Calculated properties

Formula & Symmetry & Functional & Result \\
\hline
S$_{3}$Sn$_{2}$Te & #166 & DFT (PBEsol) & unit cell volume (hexagonal axes) 918.2 Å³; number of formula units Z 6; volume per atom 25.50 Å³ \\
BiNiO$_{3}$ & #14 & r2SCAN meta-GGA & unit cell volume 224.8 Å³; number of formula units Z 4 \\
ordered Ga$_{1.5}$Al$_{0.5}$O$_{3}$ & #2 & r2SCAN meta-GGA & unit cell volume 203.4 Å³; number of atoms in the cell 20 \\
BiO$_{2}$SSc & #63 & MACE-MPA-0 (machine-learned potential) & unit cell volume (Z = 4) 324.2 Å³; volume per atom 16.21 Å³ \\
Na2Sn(OH)6 & R-3 & r²SCAN+rVV10 & unit cell volume (hexagonal axes, Z = 3) 416.2 Å³ \\
Hf$_{3}$NZn$_{3}$ & #227 & r2SCAN meta-GGA & unit cell volume (Z = 16) 1702 Å³; volume per atom 15.20 Å³ \\
TaNbCS2 & P3m1 & r²SCAN+rVV10 & unit cell volume 80.30 Å³; number of atoms in the cell 5 \\
AsPd$_{5}$ & #12 & DFT (PBE) & unit cell volume 371.5 Å³; number of formula units Z 4 \\
FeNb$_{2}$Pt & #123 & r2SCAN meta-GGA & unit cell volume (4 atoms) 61.76 Å³ \\
ordered Sc$_{0.5}$Ga$_{0.5}$N & #156 & r2SCAN meta-GGA & unit cell volume 51.95 Å³; number of atoms in the cell 4; volume per atom 12.99 Å³ \\
ordered LiSr$_{1.5}$Ca$_{0.5}$YMg$_{5}$N$_{6}$ & #12 & r2SCAN meta-GGA & unit cell volume (60 atoms) 802.2 Å³; volume per atom 13.37 Å³ \\
BaGa$_{2}$Mg & #141 & r²SCAN+rVV10 & unit cell volume 494.2 Å³; number of formula units Z 4 \\